CoPdAs (P4/nmm) by PBEsol → unit cell volume (6 atoms) 80.47 Å³
lithium metaarsenate (R3m) by rVV10 → unit-cell volume (hexagonal axes, Z = 3) 220.2 Å³
Sc3InN4 (C2/m) by PET-OMat-S+D3(BJ) (machine-learned potential) → cell volume 371.3 Å³, number of formula units Z 4
InGa2Sn (Pmmn) by r²SCAN → unit cell volume 183.4 Å³, number of atoms in the cell 8
Dy3Ga5O12 garnet by r²SCAN → unit-cell volume (160 atoms) 1846 Å³
CsCl-type TiRu by revPBE → cell volume V (Z = 1) 29.66 Å³
LiRhZr2S6 (R-3) by r2SCAN+rVV10 → cell volume V (hexagonal axes, Z = 3) 602.1 Å³
Pb2HgTe3 (Immm) by PBEsol → conventional cell volume 375.2 Å³, number of formula units Z 2, volume per atom 31.27 Å³